Simulation summary

Al2VO5 (space group Cmcm)
functional: DFT (HSE06)
band gap of the HSE06 run from which G0W0 starts: 2.27 eV

spinel MnFe2O4 (space group Fd-3m), start: HSE06
functional: DFT (HSE06)
band gap of the HSE06 run from which G0W0 starts: 1.62 eV